According to r2SCAN, Ir2NbGa (I4/mmm) has an electrons per atom (filled shells, Ir 5d) of 7.9, a band centre from the Fermi level (filled shells, Ir 5d) of -3.65 eV, an electrons per atom (filled shells, Nb 4d) of 4.1, a band centre from the Fermi level (filled shells, Nb 4d) of -3.95 eV, an electrons per atom (filled shells, Ga 4s) of 1.1 and a band centre from the Fermi level (filled shells, Ga 4s) of -8.27 eV.